First-principles data

Q: What does rev-vdW-DF2 give for InGeS3 (space group P-31m)?
A: The unit-cell volume is 226.1 Å³ and the number of formula units Z is 2.

Task: estimate the DFT-r2SCAN result for Pt2In (space group P63/mmc).
Answer: cell volume V 101.5 Å³ and number of atoms in the cell 6

Task: estimate the DFT-r2SCAN result for Pd4YLaBa2 (space group Pmm2).
Answer: cell volume 221.6 Å³ and number of formula units Z 1

Task: estimate the DFT-r2SCAN result for SnNa2F6 (space group P42/mnm).
Answer: unit cell volume (18 atoms) 256.1 Å³ and volume per atom 14.23 Å³

Q: What does PET-OMat-S (machine-learned potential) give for HfTiSi2 (space group Pmmm)?
A: The cell volume is 64.94 Å³ and the number of atoms in the cell is 4.

Q: What does DFT-PBEsol give for ZrMgO3 (space group R3c)?
A: The unit cell volume (hexagonal axes) is 343.0 Å³ and the number of formula units Z is 6.

Task: estimate the DFT-r2SCAN result for CmBN2 (space group R-3c).
Answer: volume of the unit cell (hexagonal axes, 72 atoms) 858.2 Å³

Task: estimate the MACE-MPA-0 (machine-learned potential) result for cubic RuBaO3.
Answer: unit cell volume 67.10 Å³ and number of atoms in the cell 5

Q: What does DFT-r2SCAN give for Sn3Si2C3 (space group Fmm2)?
A: The unit cell volume is 564.7 Å³, the number of atoms in the cell is 32 and the volume per atom is 17.65 Å³.

Q: What does WC give for Zn3CdMg2Se6 (space group P3m1)?
A: The cell volume (Z = 1) is 301.2 Å³ and the volume per atom is 25.10 Å³.

Task: estimate the rVV10 result for SnPbW2S8 (space group P1).
Answer: conventional cell volume (12 atoms) 272.2 Å³ and volume per atom 22.68 Å³

Task: estimate the PET-OMAD-S+D3(BJ) (machine-learned potential) result for HfSn2S4Se2 (space group Cm).
Answer: unit cell volume 393.5 Å³, number of formula units Z 2 and volume per atom 21.86 Å³

Q: What does MACE-MPA-0 (machine-learned potential) give for Zn6SiGe2O12 (space group P1)?
A: The conventional cell volume is 572.4 Å³ and the number of formula units Z is 2.

Q: What does r2SCAN+U give for BaMn(CO3)F2 (space group P63/m)?
A: The volume of the unit cell (16 atoms) is 206.2 Å³.

Task: estimate the N12 result for BiLa (space group P4/mmm).
Answer: unit-cell volume (Z = 1) 62.73 Å³

Q: What does rev-vdW-DF2 give for PdTe2 (space group P-3m1)?
A: The unit cell volume is 74.16 Å³ and the number of formula units Z is 1.

Q: What does DFT-PBEsol give for SrTiSi2 (space group Pmc21)?
A: The volume of the unit cell (Z = 2) is 174.3 Å³.

Task: estimate the r2SCAN+D3(BJ) result for VWMo2Se5Te3 (space group Pm).
Answer: unit-cell volume (Z = 1) 268.1 Å³ and volume per atom 22.34 Å³

Task: estimate the DFT-r2SCAN result for Al3CuP2Se2 (space group P-4m2).
Answer: unit cell volume (8 atoms) 168.5 Å³

Q: What does PET-MAD-S 1.6+D3(BJ) (machine-learned potential) give for C16H10O4S10 (space group P-1)?
A: The unit cell volume is 1047 Å³ and the number of atoms in the cell is 80.

Q: What does DFT-PBEsol give for MgCdSeTe (space group Pmn21)?
A: The volume of the unit cell is 240.8 Å³ and the number of formula units Z is 2.

Q: What does DFT-r2SCAN give for SnLi8Si (space group R-3m)?
A: The cell volume V (hexagonal axes) is 498.0 Å³, the number of formula units Z is 3 and the volume per atom is 16.60 Å³.

Task: estimate the DFT-PBEsol result for AlSc3N4 (space group R-3m).
Answer: cell volume V (hexagonal axes) 250.5 Å³ and number of atoms in the cell 24

Q: What does DFT-r2SCAN give for Ir2RuO6 (space group P42/mnm)?
A: The unit-cell volume (Z = 2) is 190.1 Å³ and the volume per atom is 10.56 Å³.

Q: What does GFN1-xTB (tight binding) give for W3NbS2Se6 (space group P-6m2)?
A: The cell volume is 217.8 Å³ and the number of atoms in the cell is 12.

Q: What does B3LYP give for BiSeI (space group Pnma) (remark: it relaxed far from the starting structure)?
A: The volume of the unit cell is 558.1 Å³ and the number of atoms in the cell is 12.

Q: What does DFT-r2SCAN give for Ru2Cu3Ti5 (space group P3m1)?
A: The unit cell volume is 149.1 Å³ and the number of formula units Z is 1.

Q: What does r2SCAN+rVV10 give for SnZrSe2Te2 (space group P-3m1)?
A: The volume of the conventional unit cell (Z = 1) is 171.0 Å³.

Task: estimate the DFT-r2SCAN result for MgThAsN (space group R-3m).
Answer: unit cell volume (hexagonal axes, 24 atoms) 487.4 Å³

Task: estimate the PET-OMat-S (machine-learned potential) result for 33R-SiC.
Answer: volume of the unit cell (hexagonal axes, 66 atoms) 692.1 Å³

Q: What does r2SCAN+rVV10 give for super-Cmcm InSb?
A: The cell volume V is 670.3 Å³, the number of formula units Z is 12 and the volume per atom is 27.93 Å³.

Q: What does SevenNet-l3i5 (machine-learned potential) give for Au2SrGeS4 (space group I222) (remark: doubtful: it relaxed to a cell whose proportions differ from the given one's by over 8%)?
A: The unit cell volume is 411.4 Å³, the number of formula units Z is 2 and the volume per atom is 25.71 Å³.